crystal	symmetry	theory	result
hexagonal NaB6	P6/mmm, No. 191	r2SCAN	unit-cell volume (21 atoms) 244.0 Å³; volume per atom 11.62 Å³
Ag3CuSn2	Immm	PBEsol	unit cell volume 226.0 Å³; number of atoms in the cell 12